Simulation summary

- BaCu₂ in P6/mmm, no. 191: DFT (PBEsol) min. optical phonon freq. at Γ (imag. as negative) 100.3 cm^-1
- SrSnN₂ in I4̄2d, no. 122, in the CaSnN₂ lattice: r2SCAN meta-GGA min. optical phonon freq. at Γ (imag. as negative) 131.9 cm^-1
- Ca₂CuO₃ in Immm, no. 71, uniaxial strain ε = -2% along [100]: r2SCAN meta-GGA min. optical phonon freq. at Γ (imag. as negative) 164.1 cm^-1
- HP1-SiS₂ in P2₁/c, no. 14, external pressure of 4 GPa: r²SCAN+D3(BJ) min. optical phonon freq. at Γ (imag. as negative) 99.87 cm^-1
- NbRuIrCo in Pmmm, no. 47: optB88-vdW min. optical phonon freq. at Γ (imag. as negative) 129.8 cm^-1
- AlNbO₄ in P2/c, no. 13: DFT-LDA min. optical phonon freq. at Γ (imag. as negative) 152.5 cm^-1
- MoNiAl₂ in Fm3̄m, no. 225, biaxially strained by +1% in the (001) plane: r2SCAN meta-GGA min. optical phonon freq. at Γ (imag. as negative) 183.3 cm^-1
- SrScCuTe₃ in P2₁/m, no. 11: r2SCAN meta-GGA min. optical phonon freq. at Γ (imag. as negative) 38.41 cm^-1, mean phonon thermal conductivity κph at a temperature of 300 K 1.442 W/(m·K), average lattice thermal conductivity of the isotopically pure crystal at 300 K 1.449 W/(m·K)